ScHf3Si4 (Pm, no. 6) by DFT-r2SCAN -> r2SCAN electron-phonon resistivity at 300 K in the lowest-resistivity direction 29.12 micro-ohm cm
Sc4Rh7Ge6 (Im-3m, no. 229) by DFT-r2SCAN -> r2SCAN electron-phonon resistivity at 300 K in the lowest-resistivity direction 42.65 micro-ohm cm
Sc3P2S (Immm) by DFT-r2SCAN -> r2SCAN electron-phonon resistivity at 300 K in the lowest-resistivity direction 13.35 micro-ohm cm, r2SCAN electrical resistivity anisotropy ratio (max/min) 1.06, ρph(77 K) from Ziman's formula with r2SCAN 1.08 micro-ohm cm, temperature coefficient of resistivity (TCR) due to electron-phonon scattering at 300 K, calculated with r2SCAN 0.409 % per K, r2SCAN Drude scattering time τ at 300 K 18.0 fs, plasma energy ħω_p (r2SCAN) 4.44 eV
Al5Si (P4/mmm, no. 123) by DFT-r2SCAN -> r2SCAN electron-phonon resistivity at 300 K in the lowest-resistivity direction 4.71 micro-ohm cm, r2SCAN electrical resistivity anisotropy ratio (max/min) 1.01, ρph(77 K) from Ziman's formula with r2SCAN 0.69 micro-ohm cm, temperature coefficient of resistivity (TCR) due to electron-phonon scattering at 300 K, calculated with r2SCAN 0.373 % per K, r2SCAN Drude scattering time τ at 300 K 7.6 fs, plasma energy ħω_p (r2SCAN) 11.63 eV
Mg2HfB6 (P6/mmm, no. 191) by DFT-r2SCAN -> r2SCAN electron-phonon resistivity at 300 K in the lowest-resistivity direction 9.10 micro-ohm cm, r2SCAN electrical resistivity anisotropy ratio (max/min) 1.73, ρph(77 K) from Ziman's formula with r2SCAN 0.42 micro-ohm cm, phonon-limited (1/ρ)(dρ/dT) at T = 300 K 0.579 % per K, r2SCAN Drude scattering time τ at 300 K 17.4 fs, plasma energy ħω_p (r2SCAN) 5.16 eV